According to OFR2, Cu3AsS4 in P-43m has a unit-cell volume of 144.4 Å³ and a number of formula units Z of 1.